Simulation summary

tetragonal ZnPd2Au5 (I4/mmm, tetragonal) by optPBE-vdW => DOS near EF (about ±0.2 eV) 0.366 states/eV per atom
tetragonal Ga2Rh4MnCr (P4/mmm, tetragonal) by r2SCAN => number of electrons in occupied 3d states per Cr atom 4.8, centroid of the occupied Cr 3d PDOS (EF = 0) -2.30 eV, number of electrons in occupied 3d states per Mn atom 5.5, centroid of the occupied Mn 3d PDOS (EF = 0) -2.89 eV, number of electrons in occupied 4d states per Rh atom 8.4, centroid of the occupied Rh 4d PDOS (EF = 0) -2.93 eV
tetragonal InK4Br4Cl (I4/m, tetragonal) by r2SCAN+rVV10 => calculated band gap Eg 3.35 eV
tetragonal MoHfGaO6 (P42nm, tetragonal) by r2SCAN+U => net magnetic moment μ 0.00 μ_B/atom
rhombohedral yttrium oxyfluoride (R-3m, rhombohedral), O self-interstitial (O_i), at the chemical potential limit most favorable to the defect by r2SCAN with HSE06 band edges => formation energy at the VBM for charge state +2 0.48 eV, formation energy at the VBM for charge state +1 1.51 eV, formation energy at the VBM for charge state 0 2.69 eV, formation energy at the VBM for charge state -1 5.24 eV
orthorhombic FeHfSi2 (Pnma, orthorhombic) by r2SCAN => average Bader charge of Hf 1.58 e, average Bader charge of Fe -0.68 e, average Bader charge of Si -0.45 e
orthorhombic CrCu2RbS4 (Ama2, orthorhombic) by r2SCAN => net magnetic moment μ 0.12 μ_B/atom
cubic InAuTi (F-43m, cubic) by r2SCAN => bulk modulus 118 GPa